DFT results

* TaNi$_{2}$–ZnO(0001) interface: r²SCAN specific interfacial energy -0.86 J/m^2
* MgCu$_{2}$–β-Ga$_{2}$O$_{3}$(-201) interface: r²SCAN specific interfacial energy -2.32 J/m^2
* Ba–ZnTe(110) interface: r²SCAN specific interfacial energy -3.04 J/m^2
* TaPt3 on ZnO(000-1): r²SCAN specific interfacial energy 1.52 J/m^2
* Y2C on AlGaN2(10-10): r²SCAN specific interfacial energy -1.23 J/m^2
* HfIr3 on 6H-SiC(000-1): r²SCAN specific interfacial energy 1.32 J/m^2
* NbAu$_{2}$–AlN(10-10) interface: r²SCAN specific interfacial energy 1.57 J/m^2
* TiSi$_{2}$–Si(100) interface, with Cl segregation: r²SCAN specific interfacial energy 1.43 J/m^2
* TaRh$_{3}$–6H-SiC(000-1) interface: r²SCAN specific interfacial energy 0.88 J/m^2
* La$_{5}$Si$_{3}$–Si(111) interface: r²SCAN specific interfacial energy 0.15 J/m^2
* ZrB$_{2}$–InAlAs$_{2}$(110) interface: r²SCAN specific interfacial energy 1.64 J/m^2
* In–CdTe(001) interface: r²SCAN specific interfacial energy 0.13 J/m^2